formula; space group; case; theory; remark; result
orthorhombic PtO₂ (010)/hexagonal MoTe₂ (0001); -; -; r2SCAN+rVV10 with HSE06 band edges; -; "VBM of the film relative to the substrate -1.04 eV; CBM of the film relative to the substrate -0.133 eV"
Y₈PtTe₄S₃; R3̄m, no. 166; -; r2SCAN+rVV10; -; "elastic constant C11 128 GPa; elastic constant C12 40.6 GPa; elastic constant C13 52.9 GPa; elastic constant C33 120 GPa; elastic constant C44 56.0 GPa; elastic constant C14 -21.7 GPa"
Cu₃Ta₇O₁₉; P6₃/m, no. 176; oxygen vacancy, site 4e at 0 0 0.16; HSE06 hybrid DFT; further charges may be stable; "(2+/+) thermodynamic transition level above the valence band edge 1.50 eV; (2+/+) thermodynamic transition level below the conduction band edge 0.92 eV; (+/0) thermodynamic transition level above the valence band edge 1.79 eV; donor ionization energy (+/0) 0.62 eV"
Cs₂LiZrBr₆; R3̄m, no. 166; -; r2SCAN+rVV10; -; cell volume per atom 31.9 Å^3/atom